Ti<sub>8</sub>ON<sub>3</sub> (space group C2/m); DFT-r2SCAN; K<sub>0</sub> 191 GPa
Pm<sub>4</sub>HgSe<sub>3</sub> (space group I4/mmm); DFT-PBEsol; K<sub>0</sub> 77 GPa
ordered Ta<sub>0.75</sub>Nb<sub>0.25</sub>Cr<sub>2</sub> (space group P3m1); DFT-r2SCAN; K<sub>0</sub> 255 GPa
Cr<sub>4</sub>In (space group I4/m); DFT-PBEsol; K<sub>0</sub> 214 GPa
CaRhNiGe2 (space group I-4m2); DFT-PBEsol; K<sub>0</sub> 105 GPa
ZnP<sub>4</sub>O<sub>11</sub> (space group P-1); DFT-r2SCAN; K<sub>0</sub> 36 GPa
Sc<sub>3</sub>MgNi<sub>8</sub> (space group R3m); DFT-r2SCAN; K<sub>0</sub> 153 GPa
Tl2Fe3S4 (space group Ibam); DFT-r2SCAN; K<sub>0</sub> 42 GPa
B2 GdCd; DFT-r2SCAN; K<sub>0</sub> 57 GPa
MgGeBi<sub>2</sub> (space group I-42d); r2SCAN+rVV10; K<sub>0</sub> 39 GPa
Pd<sub>7</sub>GaTe<sub>2</sub> (space group I4/mmm); DFT-r2SCAN; K<sub>0</sub> 132 GPa
ordered GaTe<sub>0.5</sub>S<sub>0.5</sub> (space group P6<sub>3</sub>mc); PET-OMat-S+D3(BJ) (machine-learned potential); K<sub>0</sub> 30 GPa
ZrCuSn (space group Pnma); DFT-r2SCAN; K<sub>0</sub> 122 GPa
Ti<sub>3</sub>Ga<sub>2</sub>N (space group P4<sub>1</sub>32); DFT-r2SCAN; K<sub>0</sub> 170 GPa
CaHoV<sub>2</sub>O<sub>6</sub> (space group Pc); r2SCAN+U; K<sub>0</sub> 195 GPa
KNiO2 (space group C2/m); r2SCAN+U; K<sub>0</sub> 104 GPa